First-principles data

Crystal	Symmetry	Method	Remark	Result
AlCu	R-3m, No. 166	GGA-PBEsol	-	unit cell volume (hexagonal axes) 79.89 Å³; number of formula units Z 3
BBeLi	P2_1/m, No. 11	r²SCAN+rVV10	-	volume of the conventional unit cell 63.06 Å³; number of atoms in the cell 6
GeLiSc	P6_3mc, No. 186	SevenNet-l3i5 (machine-learned potential)	doubtful	unit cell volume 101.9 Å³; number of formula units Z 2
BiFe2MgO6	R3, No. 146	r²SCAN+U	-	conventional cell volume (hexagonal axes) 339.3 Å³; number of formula units Z 3